Calculated properties

Q: What does the study of a defect (r2SCAN+rVV10, along one configuration coordinate) give for a Cu_Cd center in cubic Cd3HgS4 in P-43m?
A: The defect emission linewidth (FWHM) at T = 300 K is 0.25 eV and the defect Huang-Rhys factor S is 10.4.

Q: What does the study of a defect (r2SCAN, along one configuration coordinate) give for an Ag_Cd center in rhombohedral ZnCd4S5 in R3m?
A: The defect emission linewidth (FWHM) at T = 300 K is 0.29 eV and the defect Huang-Rhys factor S is 8.4.

Q: What does the study of a defect (r2SCAN+rVV10, along one configuration coordinate) give for a N_O center in trigonal SiOS3 in P3_1 (remark: relaxed again to a volume 9% smaller than its try's)?
A: The defect emission linewidth (FWHM) at T = 300 K is 0.46 eV and the defect Huang-Rhys factor S is 12.8.

Q: What does the study of a defect (r2SCAN, along one configuration coordinate) give for a B_P center in orthorhombic Cu3PSe2S2 in Pmn2_1?
A: The defect emission linewidth (FWHM) at T = 300 K is 0.10 eV.